DFT results

compound & space group & theory & remark & result \\
\hline
cubic ScCuZnAl & F$\bar{4}$3m & MACE-MPA-0 (machine-learned potential) & - & unit cell volume 247.3 Å³; number of formula units Z 4 \\
B1 CrN & - & GGA-PBE & not the ground state; doubtful & unit cell volume (8 atoms) 72.97 Å³ \\
AgPd(IO3)3 & P-1 & optB88-vdW & - & unit cell volume (Z = 2) 435.7 Å³ \\
tetragonal La$_2$Bi & I4/mmm & r2SCAN+rVV10 & - & unit cell volume (12 atoms) 405.0 Å³ \\
orthorhombic Ta$_2$WMoN$_4$ & Pmm2 & MACE-MPA-0 (machine-learned potential) & - & unit cell volume 83.04 Å³; number of formula units Z 1 \\
Cd4STe3 & Amm2 & MS-PBEl & - & unit cell volume (16 atoms) 527.6 Å³; volume per atom 32.98 Å³ \\
tetragonal ordered GeMgS$_{0.5}$Te$_{1.5}$ & P4/mmm & vdW-DF2 & - & unit cell volume (8 atoms) 223.2 Å³ \\
SmIr2Ge2 & P4/nmm & r²SCAN & - & unit cell volume (10 atoms) 180.5 Å³; volume per atom 18.05 Å³ \\